Computed values

crystal	symmetry	case	functional	remark	result
HfVO4 (hafnium vanadium oxide)	C2/m	temperature: 300	HSE06	without scattering by spins	lattice thermal conductivity in its best direction at 300 K by the Boltzmann equation in HSE06 10.41 W/(m K); mean lattice thermal conductivity with one isotope of each element at 300 K by the Boltzmann equation in HSE06 7.85 W/(m K); lattice thermal conductivity along a at 300 K by the Boltzmann equation in HSE06 7.45 W/(m K); lattice thermal conductivity along b at 300 K by the Boltzmann equation in HSE06 10.41 W/(m K); lattice thermal conductivity along c at 300 K by the Boltzmann equation in HSE06 6.13 W/(m K)
BiMg2MnO6 (bismuth magnesium manganese oxide)	P1	temperature: 300	HSE06	without scattering by spins	lattice thermal conductivity in its best direction at 300 K by the Boltzmann equation in HSE06 8.67 W/(m K); mean lattice thermal conductivity with one isotope of each element at 300 K by the Boltzmann equation in HSE06 7.57 W/(m K); lattice thermal conductivity along a at 300 K by the Boltzmann equation in HSE06 7.91 W/(m K); lattice thermal conductivity along b at 300 K by the Boltzmann equation in HSE06 7.53 W/(m K); lattice thermal conductivity along c at 300 K by the Boltzmann equation in HSE06 8.64 W/(m K)
ScAl3N4 (scandium aluminum nitride)	Cm	-	HSE06	-	lattice thermal conductivity in its best direction at 300 K by the Boltzmann equation in HSE06 107.35 W/(m K)
BaTi(PO4)2	C2/c	temperature: 300	HSE06	-	lattice thermal conductivity in its best direction at 300 K by the Boltzmann equation in HSE06 2.46 W/(m K); mean lattice thermal conductivity with one isotope of each element at 300 K by the Boltzmann equation in HSE06 1.74 W/(m K); share of the heat-carrying phonons' scattering that is by four-phonon collisions at 300 K by the Boltzmann equation in HSE06 17.3 %; free path beyond which half of the heat is carried at 300 K by the Boltzmann equation in HSE06 2.2 nm; lattice thermal conductivity along a at 300 K by the Boltzmann equation in HSE06 1.18 W/(m K); lattice thermal conductivity along b at 300 K by the Boltzmann equation in HSE06 2.46 W/(m K)
chalcopyrite lithium indium telluride	-	temperature: 300	HSE06	-	lattice thermal conductivity in its best direction at 300 K by the Boltzmann equation in HSE06 7.09 W/(m K); mean lattice thermal conductivity with one isotope of each element at 300 K by the Boltzmann equation in HSE06 5.79 W/(m K); share of the heat-carrying phonons' scattering that is by four-phonon collisions at 300 K by the Boltzmann equation in HSE06 21.8 %; free path beyond which half of the heat is carried at 300 K by the Boltzmann equation in HSE06 156.6 nm; lattice thermal conductivity along a at 300 K by the Boltzmann equation in HSE06 4.97 W/(m K); lattice thermal conductivity along b at 300 K by the Boltzmann equation in HSE06 4.97 W/(m K)
thortveitite-type scandium disilicate	-	-	HSE06	-	lattice thermal conductivity in its best direction at 300 K by the Boltzmann equation in HSE06 11.49 W/(m K)
Be2AlPN4	Pc	-	HSE06	-	lattice thermal conductivity in its best direction at 300 K by the Boltzmann equation in HSE06 95.31 W/(m K)
KFeOS	Cmcm	temperature: 300	HSE06	without scattering by spins	lattice thermal conductivity in its best direction at 300 K by the Boltzmann equation in HSE06 5.53 W/(m K); mean lattice thermal conductivity with one isotope of each element at 300 K by the Boltzmann equation in HSE06 3.00 W/(m K); lattice thermal conductivity along a at 300 K by the Boltzmann equation in HSE06 2.48 W/(m K); lattice thermal conductivity along b at 300 K by the Boltzmann equation in HSE06 0.94 W/(m K); lattice thermal conductivity along c at 300 K by the Boltzmann equation in HSE06 5.53 W/(m K)
MoTe2O7	P21/c	-	HSE06	-	lattice thermal conductivity in its best direction at 300 K by the Boltzmann equation in HSE06 1.60 W/(m K)